1. Ti2ZrMoC4 in C2/m: DFT-r2SCAN cell volume (16 atoms) 174.0 Å³, volume per atom 10.87 Å³
2. ZnTiV(PO4)3 in Cc: r2SCAN+U cell volume V 868.3 Å³, number of formula units Z 4, volume per atom 12.06 Å³